formula & symmetry & system & theory & remark & result \\
\hline
Mg3In13 & P4/mmm & - & r²SCAN & metallic, and in good metals electrons carry most of the heat & bulk over shear modulus 5.44; longitudinal sound speed 2.90 km/s; transverse sound speed 1.11 km/s; mean sound speed 1.26 km/s; Debye temperature 129 K; minimum lattice thermal conductivity 0.34 W/(m K) \\
tetragonal Au1 Ba1 Ga2 Zn1 & I$\bar{4}$m2, tetragonal & - & r²SCAN & metallic, and in good metals electrons carry most of the heat & bulk over shear modulus 2.96; longitudinal sound speed 3.29 km/s; transverse sound speed 1.59 km/s; mean sound speed 1.78 km/s; Debye temperature 188 K; minimum lattice thermal conductivity 0.45 W/(m K) \\
rhombohedral Al1 Ga1 S3 & R3m, rhombohedral & - & r2SCAN+rVV10 & - & formation energy -1.03 eV per atom \\
La4NiPt3 & Pmm2 & - & r²SCAN & - & interband ε2 (0.5 eV) 35; interband ε2 (0.75 eV) 19; interband ε2 (1 eV) 13; interband ε2 (1.25 eV) 12; interband ε2 (1.5 eV) 15; interband ε2 (2 eV) 15 \\
tetragonal Mg1 Pt5 Zn2 & I4/mmm, tetragonal & - & r²SCAN & - & colour CIELAB (L*) 84; colour CIELAB (a*) -1; colour CIELAB (b*) 1; colour CIELAB (C*) 2 \\
hexagonal Al1 La1 Pd2 & P6$_3$/mmc, hexagonal & - & r²SCAN & - & field gradient Vzz (La) -10.5 ×10²¹ V/m²; field gradient's asymmetry (La) 0.00; quadrupole coupling size (La) 52.3 MHz; highest NQR line (La) 11.2 MHz; field gradient Vzz (Pd) 8.56 ×10²¹ V/m²; field gradient's asymmetry (Pd) 0.00 \\
orthorhombic Cu1 O3 Sr2 & Immm, orthorhombic & at T = 600 K & r²SCAN & - & median free path (heat carriers) 15 nm; median speed (heat carriers) 3.2 km/s; median lifetime (heat carriers) 4.2 ps \\
orthorhombic Mn2 O5 Pb2 & Pnma, orthorhombic & - & r2SCAN+U & - & energy above hull 50 meV/atom; density 8.33 g/cm³; formation energy with spin-orbit coupling -1.599 eV/atom \\
triclinic C$_{14}$H$_{13}$N$_5$OZn & P$\bar{1}$, triclinic & neutral missing carbon atom, C-rich chemical potentials, position 2i, (x, y, z) = (0.35, 0.35, 0.5) & r2SCAN+rVV10 & - & change of net moment 0.0 μB \\
tetragonal Cu3 In2 Pd1 Zr2 & P$\bar{4}$m2, tetragonal & - & r²SCAN & - & plasma frequency 3.89 eV; rms Fermi velocity 6.33 ×10⁵ m/s; resistivity times mean free path 21.2 ×10⁻¹⁶ Ω m²; lowest plasma frequency 3.84 eV; highest plasma frequency 3.98 eV; resistivity times mean free path along best axis 21.0 ×10⁻¹⁶ Ω m² \\
monoclinic Cl1 Cu1 Dy1 O6 Te2 & P2$_1$/c, monoclinic & - & r²SCAN & - & formation energy -1.74 eV per atom \\
monoclinic Co1 Er2 Ge2 & C2/m, monoclinic & - & r²SCAN & - & electrons per atom (filled shells, Ge 4p) 3.0; band centre from the Fermi level (filled shells, Ge 4p) -2.92 eV \\